We ran r2SCAN on YSiF7 (P21/c) and found that its energy above hull (E_hull) is 0.0 meV per atom, its cohesive energy E_c is 5.56 eV atom⁻¹ and its D_calc is 3.79 g/cm3.

We ran r2SCAN+rVV10 on AgAlGeTe4 (I-4) and found that its energy above hull (E_hull) is 0.0 meV per atom, its cohesive energy E_c is 3.25 eV atom⁻¹, its D_calc is 5.51 g/cm3 and its E_form (SOC) is -0.246 eV atom⁻¹.